At the HSE level, La$_{8}$InAl$_{7}$O$_{24}$ (Pm-3m) shows a calculated band gap with spin-orbit coupling of 4.69 eV.
According to r²SCAN+rVV10, non-crystalline (ZrO$_{2}$)$_{0.621}$(HfO$_{2}$)$_{0.326}$(Nb$_{2}$O$_{5}$)$_{0.053}$ (remark: a learned potential made the glass) has a density of 6.690 g/cm³, a Young's modulus of 140.658 GPa, a mean coordination of the cations of 6.492, a mean bond length of 2.116 Å and a formation energy of -3.587 eV/atom.
At the r²SCAN with HSE06 band edges level, Ba-site K (KBa) in Ba$_{2}$NdSbO$_{6}$ (R-3) shows a unpaired electrons (charge +1) of 0.00, a unpaired electrons (charge 0) of 1 and a unpaired electrons (charge -1) of 0.00.
At the r²SCAN+rVV10 level, C$_{11}$H$_{15}$N$_{3}$OS (P-1) shows an energy above hull of 166 meV/atom, a cohesive energy of 4.66 eV/atom and a density of 1.38 g/cm³.
According to r²SCAN + spin-orbit coupling, hole carriers in LiLa$_{2}$HO$_{3}$ (Immm) has a highest power factor over relaxation time (300 K) of 9.1 ×10¹⁰ W/(m K² s), a highest power factor over relaxation time (600 K) of 17 ×10¹⁰ W/(m K² s) and a highest power factor over relaxation time (900 K) of 25 ×10¹⁰ W/(m K² s).
According to r²SCAN shifted to the HSE06 gap, Ca$_{5}$Ge$_{2}$As$_{6}$ (Pbam) has a calculated onset above band gap of 0.29 eV, an onset of direct absorption at 10 per μm of 1.78 eV, a direct absorption at 589 nm of 16 per μm and an efficiency of an ideal solar cell 0.5 μm thick by direct absorption of 10.8 %.
At the r²SCAN level, LaPd$_{5}$ (P6/mmm) shows a bulk modulus of 140 GPa.
According to HISS+SOC, Cd$_{2}$Zn$_{3}$Se$_{3}$Te$_{2}$ (R3m) (under biaxial strain of +0.5% in the (11-20) plane) has a volume of 27.4 Å³/atom.
According to r²SCAN, ScNiSi (Pnma) has a mean interband ε2 from 800 to 2500 nm of 25.
According to r²SCAN, iridium(III) selenide (Ir$_{2}$Se$_{3}$) (R-3c) has an electronic permittivity of 19.6, an ionic permittivity of 1.15, a refractive index of 4.43, a birefringence of 0.072, a reflectance below the gap of 0.399 and an electronic polarisability of 19.6 Å³ per formula unit.
According to r²SCAN, Sc$_{4}$C$_{2}$BiSb (P-6m2) (remark: metallic, and in good metals electrons carry most of the heat) has a bulk over shear modulus of 1.76, a longitudinal sound speed of 5.43 km/s, a transverse sound speed of 3.09 km/s, a mean sound speed of 3.44 km/s, a Debye temperature of 387 K and a minimum lattice thermal conductivity of 0.93 W/(m K).
At the r²SCAN level, Rb$_{2}$Pt(IO$_{3}$)$_{6}$ (R-3) shows a rms displacement along one axis at 298 K (Rb) of 0.129 Å, a rms displacement along one axis at 298 K (Pt) of 0.083 Å, a rms displacement along one axis at 298 K (I) of 0.095 Å and a rms displacement along one axis at 298 K (O) of 0.128 Å.
At the PBEsol+SOC level, a (10-10)-oriented film of CoSn (t ≈ 10 Å, outermost Sn atoms replaced with Pb) shows a density of states within about 0.2 eV of the Fermi level of 1.154 states/eV per atom, a largest spin moment on one atom of 0.433 μB and a largest orbital moment on one atom, in size of 0.066 μB.
At the r²SCAN level, Cs2CeZnO4 (I-4) shows an energy of formation of -2.23 eV/atom.
At the r²SCAN+rVV10 level, Rb$_{2}$AuSb (Cmcm) shows an energy above hull of 0.0 meV/atom, a cohesive energy of 2.64 eV/atom, a density of 5.56 g/cm³ and a formation energy with spin-orbit coupling of -0.568 eV/atom.
According to HSE, the ordered Hg$_{0.5}$Zn$_{0.5}$Te(001) surface (I-42d) (Hg (out of HgZn) termination above 2 Te, from the bulk band edges) has a surface ionization energy of 5.20 eV.